compound  symmetry  method  cell volume [Å³]  number of atoms in the cell
body-centered cubic elemental lithium  -  MEAM (force field)  44.08  2
hcp palladium  P6<sub>3</sub>/mmc  CHGNet 0.3.0 (machine-learned potential)  30.81  2